Crystal, Space group, Functional, Remark, Pugh's ratio B/G, vl [km/s], Speed of sound (transverse waves) [km/s], Mean sound velocity vm [km/s], Debye characteristic temperature [K], Minimal lattice thermal conductivity (k_min) [W/mK]
Ni2RhTe6, P-31m, r²SCAN+rVV10, "metallic, and in good metals electrons carry most of the heat", 2.10, 3.33, 1.80, 2.01, 209, 0.47
Ag2Al7Gd3, R-3m, r²SCAN, "metallic, and in good metals electrons carry most of the heat", 1.45, 5.26, 3.16, 3.49, 386, 0.89
Ag2CaF6Sr, P2_1/c, r²SCAN, -, 3.66, 4.19, 1.87, 2.11, 250, 0.70
TiV6W, Amm2, r²SCAN, "metallic, and in good metals electrons carry most of the heat", 2.84, 5.44, 2.66, 2.99, 367, 1.0
Cr3NiRh4, I4/mmm, r²SCAN, "metallic, and in good metals electrons carry most of the heat", 1.73, 5.91, 3.38, 3.75, 473, 1.3
Nb12Sn3Ta, Pmmm, r²SCAN, "metallic, and in good metals electrons carry most of the heat", 2.66, 5.32, 2.66, 2.98, 336, 0.84
ErNiC2, Amm2, r²SCAN, "metallic, and in good metals electrons carry most of the heat", 1.61, 6.02, 3.51, 3.89, 510, 1.4
CoPd6Zn, P4/mmm, r²SCAN, "metallic, and in good metals electrons carry most of the heat", 3.55, 4.64, 2.10, 2.37, 290, 0.83